Simulation summary

Q: What does r2SCAN+U+rVV10 shifted to the HSE06 gap give for MnSnF4 [#5]?
A: The refractive index n for 589 nm light polarised nearly normal to the b–c plane is 1.72, the refractive index n for 589 nm light polarised at 8° to the c axis is 1.76 and the real part of the refractive index for E ∥ b at 589 nm is 1.80.

Task: estimate the r2SCAN+rVV10 shifted to the HSE06 gap result for C8H14CaCl2N6O4 [#2].
Answer: refractive index n for 589 nm light polarised at 40° to the c axis 1.53, refractive index n for 589 nm light polarised at 59° to the c axis 1.79 and refractive index at 589 nm in a direction 24° from the a axis 1.83

Q: What does r2SCAN shifted to the HSE06 gap give for Th4CmO10 [I4/mmm]?
A: The no(589 nm) is 2.18 and the index of refraction along c at a wavelength of 589 nm is 2.24.

Task: estimate the r2SCAN+rVV10 shifted to the HSE06 gap result for KBeGaBr4 [#11].
Answer: refractive index n for 589 nm light polarised nearly normal to the b–c plane 1.94, real part of the refractive index for E ∥ b at 589 nm 1.96 and refractive index n for 589 nm light polarised at 4° to the c axis 1.98